Simulation summary

Within DFT (r2SCAN), Yb<sub>2</sub>MgS<sub>4</sub> thiospinel(110) (outermost layer YbS<sub>2</sub>, subsurface YbMgS<sub>2</sub> and, on the other side, outermost layer YbMgS<sub>2</sub>, subsurface YbS<sub>2</sub>) is found to have an average surface energy of 0.64 J m⁻² and an isotropic part of the mean tensile surface stress of 0.0 N/m.
L10 MnPd(100) (#123) (outermost layer Pd, subsurface Mn and, on the other side, outermost layer Mn, subsurface Pd) was studied in DFT (r2SCAN), where its average surface energy equals 1.92 J m⁻² and its isotropic part of the mean tensile surface stress equals 1.1 N/m.
Within DFT (r2SCAN), orthorhombic Ni<sub>4</sub>Sn<sub>3</sub>Sb(010) (#25) (outermost layer a half-occupied layer of Ni, subsurface SnSb and, on the other side, outermost layer a half-occupied layer of Ni, subsurface 2 Sn) is found to have an average surface energy of 1.74 J m⁻² and an isotropic part of the mean tensile surface stress of 1.2 N/m.
tetragonal Zr<sub>2</sub>Ni<sub>2</sub>GaBi(001) (#122) (outermost layer Zr, subsurface GaBi and, on the other side, outermost layer 2 Ni, subsurface Zr) was studied in DFT (r2SCAN), where its average surface energy equals 1.92 J m⁻² and its isotropic part of the mean tensile surface stress equals 1.8 N/m.